Simulation summary

Q: What does r2SCAN+rVV10 give for Na2ZnSiS4 in Pc?
A: The mean refractive index change per unit pressure is 38.19 10⁻³ per GPa, the largest stress-optical coefficient is 41.3 per TPa, the maximum acousto-optic figure of merit M2 for longitudinal waves is 15.14 10⁻¹⁵ s³/kg and the Brillouin figure (n⁷p²/ρv)_max is 427.8 10⁻⁹ m² s/kg.